formula; symmetry; system; method; result
Pb2Zn2S3Se; R-3m; -; PET-OMAD-S (machine-learned potential); "polycrystalline shear modulus in the Voigt-Reuss-Hill approximation 27.24 GPa; Hill-averaged Young's modulus 72.21 GPa; second-order elastic constant C11 92.24 GPa; second-order elastic constant C12 55.39 GPa; second-order elastic constant C13 51.84 GPa; second-order elastic constant C33 121.3 GPa"
sinoite (disilicon dinitride oxide); -; Ti at the Si position (TiSi); r²SCAN with HSE06 band edges; "number of unpaired electrons (q = 0) 0.00; number of unpaired electrons (q = -1) 1; number of unpaired electrons (q = -2) 0.00; number of unpaired electrons (q = -3) 1"